Simulation summary

According to r2SCAN shifted to the HSE06 gap, K3MnH6 [Fm-3m] has a static refractive index n(0) of 1.68, an ε∞ of 2.84, a refractive index at 589 nm of 1.72, a direct optical absorption onset E_onset at 1 μm⁻¹ of 4.82 eV, a calculated onset–gap separation (E_onset − E_gap) of 2.22 eV and a direct optical absorption onset E_onset at 10 μm⁻¹ of 5.96 eV.
According to r2SCAN shifted to the HSE06 gap, Sr2BeUS5 [Cmc21] has a static refractive index n(0) of 2.31, an ε∞ of 5.35, a refractive index at 589 nm of 2.56, a static electronic birefringence of 0.240 and a direct optical absorption onset E_onset at 1 μm⁻¹ of 1.99 eV.
At the r2SCAN+U shifted to the HSE06 gap level, BaNiB2O5 [P1] shows a static refractive index n(0) of 1.70, an ε∞ of 2.90, a refractive index at 589 nm of 1.72, a static electronic birefringence of 0.092, a birefringence Δn at 589 nm of 0.100 and an Abbe coefficient of 48.
At the r2SCAN+rVV10 shifted to the HSE06 gap level, In2GeS [I-42d] shows a static refractive index n(0) of 3.34, an ε∞ of 11.2, a refractive index at 589 nm of 4.08, a static electronic birefringence of 0.181, a birefringence Δn at 589 nm of 0.409 and a direct optical absorption onset E_onset at 1 μm⁻¹ of 0.79 eV.
According to r2SCAN shifted to the HSE06 gap, Rb₄KNp₃O₁₂ [No. 229] has a static refractive index n(0) of 1.95, an ε∞ of 3.81, a refractive index at 589 nm of 2.01, an Abbe coefficient of 22, a direct optical absorption onset E_onset at 1 μm⁻¹ of 3.98 eV and a calculated onset–gap separation (E_onset − E_gap) of 1.12 eV.
At the r2SCAN+rVV10 shifted to the HSE06 gap level, Na₂PtBr₄ [No. 139] shows a static refractive index n(0) of 1.91, an ε∞ of 3.67, a refractive index at 589 nm of 1.97, a static electronic birefringence of 0.274, a birefringence Δn at 589 nm of 0.312 and an Abbe coefficient of 21.
According to r2SCAN shifted to the HSE06 gap, CaGaO₂Br [No. 12] has a static refractive index n(0) of 1.84, an ε∞ of 3.39, a refractive index at 589 nm of 1.87, a static electronic birefringence of 0.042, a birefringence Δn at 589 nm of 0.043 and an Abbe coefficient of 39.
At the r2SCAN+rVV10 shifted to the HSE06 gap level, KLiMg2Br6 [C2/c] shows a static refractive index n(0) of 1.66, an ε∞ of 2.77, a refractive index at 589 nm of 1.69, a static electronic birefringence of 0.010, a birefringence Δn at 589 nm of 0.010 and an Abbe coefficient of 37.
At the r2SCAN shifted to the HSE06 gap level, Ca2PbO4 [Pbam] shows a static refractive index n(0) of 2.04, an ε∞ of 4.15, a refractive index at 589 nm of 2.11, a static electronic birefringence of 0.034, a birefringence Δn at 589 nm of 0.046 and an Abbe coefficient of 16.
According to r2SCAN shifted to the HSE06 gap, Li2ZnCl4 [Pnma] has a static refractive index n(0) of 1.71, an ε∞ of 2.93, a refractive index at 589 nm of 1.73, a static electronic birefringence of 0.029, a birefringence Δn at 589 nm of 0.031 and an Abbe coefficient of 48.
At the r2SCAN shifted to the HSE06 gap level, BaGaPO [P3m1] shows a static refractive index n(0) of 2.56, an ε∞ of 6.53, a refractive index at 589 nm of 2.84, a static electronic birefringence of 0.495, a birefringence Δn at 589 nm of 0.757 and a direct optical absorption onset E_onset at 1 μm⁻¹ of 2.46 eV.
According to r2SCAN+rVV10 shifted to the HSE06 gap, C₁₀H₇Br₅O₂ [No. 9] has a static refractive index n(0) of 1.83, an ε∞ of 3.35, a refractive index at 589 nm of 1.88, a static electronic birefringence of 0.246, a birefringence Δn at 589 nm of 0.275 and an Abbe coefficient of 25.
At the r2SCAN+rVV10 shifted to the HSE06 gap level, CsYGeSe₃ [No. 11] shows a static refractive index n(0) of 2.56, an ε∞ of 6.55, a refractive index at 589 nm of 3.01, a static electronic birefringence of 0.441, a birefringence Δn at 589 nm of 1.217 and a direct optical absorption onset E_onset at 1 μm⁻¹ of 1.68 eV.
According to r2SCAN shifted to the HSE06 gap + spin-orbit coupling, Cs2U2O7 [C2/m] has a static refractive index n(0) of 1.88, an ε∞ of 3.53, a refractive index at 589 nm of 1.93, a static electronic birefringence of 0.097, a birefringence Δn at 589 nm of 0.099 and an Abbe coefficient of 21.
According to r2SCAN+U shifted to the HSE06 gap, MgCo₃FeO₈ [No. 12] has a static refractive index n(0) of 2.43, an ε∞ of 5.92, a refractive index at 589 nm of 2.69, a static electronic birefringence of 0.459 and a direct optical absorption onset E_onset at 1 μm⁻¹ of 2.34 eV.
According to r2SCAN+rVV10 shifted to the HSE06 gap, Bi3CrSe6 [P21/m] has a static refractive index n(0) of 3.70, an ε∞ of 13.7, a refractive index at 589 nm of 4.47, a static electronic birefringence of 0.269, a birefringence Δn at 589 nm of 0.377 and a direct optical absorption onset E_onset at 1 μm⁻¹ of 1.30 eV.
According to r2SCAN shifted to the HSE06 gap, Th₄Cm₃O₁₄ [No. 12] has a static refractive index n(0) of 2.37, an ε∞ of 5.61, a refractive index at 589 nm of 2.49, a static electronic birefringence of 0.027, a birefringence Δn at 589 nm of 0.154 and a direct optical absorption onset E_onset at 1 μm⁻¹ of 1.49 eV.
According to r2SCAN+rVV10 shifted to the HSE06 gap, LiUI₄Cl₂ [No. 5] has a static refractive index n(0) of 2.21, an ε∞ of 4.87, a refractive index at 589 nm of 2.63, a static electronic birefringence of 0.312, a birefringence Δn at 589 nm of 0.760 and a direct optical absorption onset E_onset at 1 μm⁻¹ of 1.75 eV.
At the r2SCAN+rVV10 shifted to the HSE06 gap level, C38H18O12S2 [P-1] shows a static refractive index n(0) of 2.02, an ε∞ of 4.07, a refractive index at 589 nm of 2.19, a static electronic birefringence of 0.657, a birefringence Δn at 589 nm of 0.869 and a direct optical absorption onset E_onset at 1 μm⁻¹ of 2.47 eV.
According to r2SCAN shifted to the HSE06 gap, strontium stannate [No. 127] has a static refractive index n(0) of 1.92, an ε∞ of 3.69, a refractive index at 589 nm of 1.96, a static electronic birefringence of 0.004, a birefringence Δn at 589 nm of 0.002 and an Abbe coefficient of 32.
According to r2SCAN+rVV10 shifted to the HSE06 gap, Na₂ErSbTe₄ [No. 10] has a static refractive index n(0) of 3.22, an ε∞ of 10.4, a refractive index at 589 nm of 4.57, a static electronic birefringence of 0.389, a birefringence Δn at 589 nm of 1.446 and a direct optical absorption onset E_onset at 1 μm⁻¹ of 1.85 eV.
According to r2SCAN+rVV10 shifted to the HSE06 gap, C₆H₄CoN₄O₂ [No. 19] has a static refractive index n(0) of 1.79, an ε∞ of 3.19, a refractive index at 589 nm of 1.83, a static electronic birefringence of 0.371, a birefringence Δn at 589 nm of 0.400 and an Abbe coefficient of 27.
According to r2SCAN+U shifted to the HSE06 gap, Mg2VWO6 [P21/c] has a static refractive index n(0) of 2.42, an ε∞ of 5.86, a refractive index at 589 nm of 2.17, a static electronic birefringence of 0.368, a birefringence Δn at 589 nm of 0.359 and a direct optical absorption onset E_onset at 1 μm⁻¹ of 1.53 eV.
At the r2SCAN+rVV10 shifted to the HSE06 gap level, PbGa2NpCl8 [P2/m] shows a static refractive index n(0) of 2.00, an ε∞ of 3.98, a refractive index at 589 nm of 2.29, a static electronic birefringence of 0.147, a birefringence Δn at 589 nm of 0.354 and a direct optical absorption onset E_onset at 1 μm⁻¹ of 2.03 eV.